DFT results

Compound	Space group	System	Functional	Remark	Result
GeTiS2Se2	P3m1	-	rVV10	-	lowest optical phonon at the zone centre (negative if imaginary) 14.77 cm⁻¹
AgCoTe4	P2/m	-	DFT-PBEsol	-	lowest optical phonon at the zone centre (negative if imaginary) 63.15 cm⁻¹
4Hb-TaS2	-	+0.5% biaxial strain in the (0001) plane	HSE06+D3(BJ)	-	lowest optical phonon at the zone centre (negative if imaginary) 25.98 cm⁻¹
Ga2Ni3W	P4/mmm	-	SevenNet-0 (machine-learned potential)	doubtful: it relaxed to a cell whose proportions differ from the given one's by over 8%	lowest optical phonon at the zone centre (negative if imaginary) 90.73 cm⁻¹
AuMoZr2	Fm-3m	+2% biaxial strain in the (001) plane	DFT-PBEsol	-	lowest optical phonon at the zone centre (negative if imaginary) 117.9 cm⁻¹
InZn2Ti3	P4/mmm	-	DFT-r2SCAN	-	lowest optical phonon at the zone centre (negative if imaginary) 86.58 cm⁻¹
Rh2MoW	P4/mmm	-	DFT (LDA)	-	lowest optical phonon at the zone centre (negative if imaginary) 127.6 cm⁻¹
ZnBeSe2	I-42d	-	r2SCAN+D3(BJ)	-	lowest optical phonon at the zone centre (negative if imaginary) 89.59 cm⁻¹; mean electronic relative permittivity 6.006; long-wavelength refractive index (mean over directions) 2.451; birefringence (extraordinary less ordinary index) -0.033